Calculated properties

PBEsol predicts that ZnSnP2 in P-4m2 has a cell volume V (4 atoms) of 89.10 Å³.

PET-OMat-S (machine-learned potential) gives R8 Si a conventional cell volume (hexagonal axes, 24 atoms) of 437.9 Å³ and a volume per atom of 18.25 Å³.

r2SCAN+rVV10 predicts that BiSnCl5 in P21/c has a volume of the conventional unit cell (Z = 4) of 801.1 Å³.

r2SCAN predicts that monoclinic Hf2TiRu2NiGa2Al in Pm, monoclinic has a unit cell volume of 140.4 Å³ and a number of atoms in the cell of 9.

PBEsol gives orthorhombic FeMg5Cd in Ama2, orthorhombic (remark: not the ground state) a unit cell volume of 558.2 Å³ and a number of atoms in the cell of 28.

HSE06 gives o-HfO2 in Pca21, orthorhombic a cell volume (12 atoms) of 133.6 Å³.

r2SCAN gives Ta3RhGe2C in Fd-3m a volume of the unit cell (Z = 16) of 1596 Å³.

r2SCAN+rVV10 gives tetragonal Hf2TiO6 in P42/mnm, tetragonal a unit cell volume (18 atoms) of 211.1 Å³.

PBEsol gives tetragonal ordered CdSe0.5Te0.5 in P-4m2, tetragonal a cell volume V of 124.6 Å³ and a number of atoms in the cell of 4.

PBE+D3(BJ) gives CdHgS2 in P3m1 a cell volume of 205.9 Å³ and a number of formula units Z of 2.

PBEsol gives tetragonal Hf5In11 in P4mm, tetragonal a unit cell volume of 341.5 Å³, a number of atoms in the cell of 16 and a volume per atom of 21.35 Å³.

r2SCAN+rVV10 predicts that orthorhombic BaAsO2I in Cmcm, orthorhombic has a cell volume V (20 atoms) of 464.6 Å³.